Mg4Ni2AlGe in I4/mcm by a learned potential, which relaxed it where DFT didn't => MLIP-relaxed volume 17.11 Å^3/atom, formation energy (MLIP relaxation, no DFT) -0.228 eV/atom, energy relative to competing phases after MLIP-only relaxation 125 meV atom⁻¹
tetragonal AlBAs2 in No. 115, at 6 GPa by LDA (VWN) => calculated electronic band gap 0.44 eV